Computed values

Within PBE0, a complex of aluminum at the gallium position and a gallium vacancy in monoclinic GaInO4Zn [No. 10] (alloy in an ordered configuration) (remark: Al_Ga–v_Ga can rearrange into a lower defect) is found to have a (−3/−2) defect level above the top of the valence band of 2.05 eV.
Within HSE06, an arsenic vacancy in rhombohedral AsGaSZn [No. 160] (remark: further charges may be stable) is found to have a (+1/+3) defect level above the top of the valence band of 0.07 eV, a (+1/+3) defect level below the bottom of the conduction band of 1.85 eV, a (−1/+1) defect level above the top of the valence band of 0.89 eV, a (−1/+1) defect level below the bottom of the conduction band of 1.03 eV, a (−2/−1) defect level above the top of the valence band of 1.87 eV and a (−2/−1) defect level below the bottom of the conduction band of 0.05 eV.
Within r²SCAN, a complex of iron at the gallium position and sulfur at the oxygen position in beta-Ga2O3 is found to have a (0/+2) defect level above the top of the valence band of 0.69 eV and a (−1/0) defect level above the top of the valence band of 3.03 eV.
Antisite sulfur on the aluminum sublattice in chalcopyrite AgAlS2 was studied in r²SCAN with HSE06 band edges, where its (−1/0) defect level above the top of the valence band equals 1.43 eV and its (−1/0) defect level below the bottom of the conduction band equals 1.72 eV.
Within HSE06, bromine at the tellurium position in orthorhombic Rb2Te3 [No. 62] (4c position, (x, y, z) = (0.01, 0.25, 0.7)) (remark: further charges may be stable) is found to have a (−1/+1) defect level above the top of the valence band of 0.65 eV and a (−1/+1) defect level below the bottom of the conduction band of 0.73 eV.
Within HSE06, C on Al's site next to a vacancy of O in alpha-Al2O3 [R-3c] (remark: a lower state of C_Al–v_O(+4) may be missing; C_Al–v_O(+4) may not be converged; C_Al–v_O(+3) may not be converged; C_Al–v_O can rearrange into a lower defect) is found to have a (+3/+4) defect level above the top of the valence band of 0.28 eV and a (+3/+4) defect level below the bottom of the conduction band of 7.82 eV.
O vacancy in BaMgO2 [P4/nmm] (site 2a at 0.75 0.25 0) was studied in DD-RSH-CAM (remark: further charges may be stable), where its (+1/+2) defect level above the top of the valence band equals 3.99 eV, its (+1/+2) defect level below the bottom of the conduction band equals 1.68 eV, its (0/+1) defect level above the top of the valence band equals 4.62 eV and its (0/+1) defect level below the bottom of the conduction band equals 1.05 eV.
Within r²SCAN with HSE06 band edges, Si on Ga's site in AgCd2GaS4 [I-42m] is found to have a (0/+1) defect level above the top of the valence band of 2.07 eV and a (0/+1) defect level below the bottom of the conduction band of 0.03 eV.
Interstitial Te in Zn2TeSe [R3m] was studied in HSE06, where its (0/+1) defect level above the top of the valence band equals 0.05 eV and its (0/+1) defect level below the bottom of the conduction band equals 1.50 eV.
Within HSE06, Lu vacancy in Lu5GaS9 [P-1] (site 2i at 0.25 0.49 0.01) (remark: further charges may be stable) is found to have a (−3/+1) defect level above the top of the valence band of 1.12 eV and a (−3/+1) defect level below the bottom of the conduction band of 1.64 eV.
Within DD-RSH-CAM, niobium at the titanium position in defect spinel O8Ti3Zn2 (remark: further charges may be stable) is found to have a (0/+1) defect level above the top of the valence band of 4.69 eV and a (0/+1) defect level below the bottom of the conduction band of 1.12 eV.
Antisite boron on the nitrogen sublattice in low-pressure BMg3N3 (4e site (0, 0, 0.08)) was studied in HSE06 (remark: further charges may be stable), where its (−1/0) defect level above the top of the valence band equals 1.56 eV, its (−1/0) defect level below the bottom of the conduction band equals 0.97 eV, its (−2/−1) defect level above the top of the valence band equals 2.42 eV and its (−2/−1) defect level below the bottom of the conduction band equals 0.11 eV.